Calculated properties

AgGeO(AsO4) (C2/c) by r2SCAN => constant-volume heat capacity at 50 K 26.4 J/(mol K), constant-volume heat capacity at 100 K 66.4 J/(mol K), constant-volume heat capacity at 200 K 119.2 J/(mol K), constant-volume heat capacity at 298 K 148.8 J/(mol K), constant-volume heat capacity at 600 K 182.4 J/(mol K), constant-volume heat capacity at 1000 K 192.8 J/(mol K)
MgHg2CdSe4 (I-42m) by r2SCAN+rVV10 => constant-volume heat capacity at 50 K 90.4 J/(mol K), constant-volume heat capacity at 100 K 145.6 J/(mol K), constant-volume heat capacity at 200 K 181.6 J/(mol K), constant-volume heat capacity at 298 K 191.2 J/(mol K), constant-volume heat capacity at 600 K 197.6 J/(mol K), constant-volume heat capacity at 1000 K 198.4 J/(mol K)
Cu2Cd Laves phase (P6_3/mmc) by r2SCAN => constant-volume heat capacity at 50 K 29.4 J/(mol K), constant-volume heat capacity at 100 K 54.6 J/(mol K), constant-volume heat capacity at 200 K 68.7 J/(mol K), constant-volume heat capacity at 298 K 72.0 J/(mol K), constant-volume heat capacity at 600 K 74.1 J/(mol K), constant-volume heat capacity at 1000 K 74.7 J/(mol K)
BaPd(SO4)2 (C2/m) by r2SCAN => constant-volume heat capacity at 50 K 56 J/(mol K), constant-volume heat capacity at 100 K 103 J/(mol K), constant-volume heat capacity at 200 K 161 J/(mol K), constant-volume heat capacity at 298 K 199 J/(mol K), constant-volume heat capacity at 600 K 258 J/(mol K), constant-volume heat capacity at 1000 K 282 J/(mol K)
LiLa4NiO8 (Cmmm) by r2SCAN+U => constant-volume heat capacity at 50 K 56 J/(mol K), constant-volume heat capacity at 100 K 140 J/(mol K), constant-volume heat capacity at 200 K 241 J/(mol K), constant-volume heat capacity at 298 K 287 J/(mol K), constant-volume heat capacity at 600 K 330 J/(mol K), constant-volume heat capacity at 1000 K 342 J/(mol K)
Na3SbO4 (P2/c) by r2SCAN => constant-volume heat capacity at 50 K 21.6 J/(mol K), constant-volume heat capacity at 100 K 65.6 J/(mol K), constant-volume heat capacity at 200 K 128.8 J/(mol K), constant-volume heat capacity at 298 K 159.2 J/(mol K), constant-volume heat capacity at 600 K 188.0 J/(mol K), constant-volume heat capacity at 1000 K 195.2 J/(mol K)
CaGaO(BO3) (Ccc2) by r2SCAN => constant-volume heat capacity at 50 K 18.9 J/(mol K), constant-volume heat capacity at 100 K 51.1 J/(mol K), constant-volume heat capacity at 200 K 93.1 J/(mol K), constant-volume heat capacity at 298 K 116.9 J/(mol K), constant-volume heat capacity at 600 K 151.2 J/(mol K), constant-volume heat capacity at 1000 K 165.2 J/(mol K)
LaBiSe3 (P2_1/m) by r2SCAN+rVV10 => constant-volume heat capacity at 50 K 60.5 J/(mol K), constant-volume heat capacity at 100 K 100.0 J/(mol K), constant-volume heat capacity at 200 K 117.5 J/(mol K), constant-volume heat capacity at 298 K 121.5 J/(mol K), constant-volume heat capacity at 600 K 124.0 J/(mol K), constant-volume heat capacity at 1000 K 124.5 J/(mol K)
Cs2AuH5 (I4mm) by r2SCAN => constant-volume heat capacity at 50 K 62.4 J/(mol K), constant-volume heat capacity at 100 K 76.0 J/(mol K), constant-volume heat capacity at 200 K 98.4 J/(mol K), constant-volume heat capacity at 298 K 118.4 J/(mol K), constant-volume heat capacity at 600 K 156.0 J/(mol K), constant-volume heat capacity at 1000 K 177.6 J/(mol K)
3R-AgGaO2 by r2SCAN => constant-volume heat capacity at 50 K 16.0 J/(mol K), constant-volume heat capacity at 100 K 35.6 J/(mol K), constant-volume heat capacity at 200 K 64.0 J/(mol K), constant-volume heat capacity at 298 K 79.2 J/(mol K), constant-volume heat capacity at 600 K 93.6 J/(mol K), constant-volume heat capacity at 1000 K 97.6 J/(mol K)
Ba(AsF6)F (P-1) by r2SCAN => constant-volume heat capacity at 50 K 51.3 J/(mol K), constant-volume heat capacity at 100 K 93.6 J/(mol K), constant-volume heat capacity at 200 K 150.3 J/(mol K), constant-volume heat capacity at 298 K 180.0 J/(mol K), constant-volume heat capacity at 600 K 210.6 J/(mol K), constant-volume heat capacity at 1000 K 219.6 J/(mol K)
SiSe (Cmc2_1) by r2SCAN+rVV10 => constant-volume heat capacity at 50 K 14.4 J/(mol K), constant-volume heat capacity at 100 K 24.8 J/(mol K), constant-volume heat capacity at 200 K 37.2 J/(mol K), constant-volume heat capacity at 298 K 43.0 J/(mol K), constant-volume heat capacity at 600 K 48.0 J/(mol K), constant-volume heat capacity at 1000 K 49.2 J/(mol K)
α-ZnC2O4·2H2O by r2SCAN+rVV10 => constant-volume heat capacity at 50 K 27 J/(mol K), constant-volume heat capacity at 100 K 74 J/(mol K), constant-volume heat capacity at 200 K 133 J/(mol K), constant-volume heat capacity at 298 K 170 J/(mol K), constant-volume heat capacity at 600 K 234 J/(mol K), constant-volume heat capacity at 1000 K 270 J/(mol K)
BaSiTeO6 (P312) by r2SCAN => constant-volume heat capacity at 50 K 26.1 J/(mol K), constant-volume heat capacity at 100 K 58.5 J/(mol K), constant-volume heat capacity at 200 K 116.1 J/(mol K), constant-volume heat capacity at 298 K 155.7 J/(mol K), constant-volume heat capacity at 600 K 201.6 J/(mol K), constant-volume heat capacity at 1000 K 216.0 J/(mol K)
VOF3 (P2_1/c) by r2SCAN+rVV10 => constant-volume heat capacity at 50 K 15.0 J/(mol K), constant-volume heat capacity at 100 K 42.5 J/(mol K), constant-volume heat capacity at 200 K 76.5 J/(mol K), constant-volume heat capacity at 298 K 93.5 J/(mol K), constant-volume heat capacity at 600 K 114.0 J/(mol K), constant-volume heat capacity at 1000 K 120.5 J/(mol K)
BiSeI (Pnma) by r2SCAN+rVV10 => constant-volume heat capacity at 50 K 43.2 J/(mol K), constant-volume heat capacity at 100 K 62.4 J/(mol K), constant-volume heat capacity at 200 K 71.1 J/(mol K), constant-volume heat capacity at 298 K 73.2 J/(mol K), constant-volume heat capacity at 600 K 74.4 J/(mol K), constant-volume heat capacity at 1000 K 74.7 J/(mol K)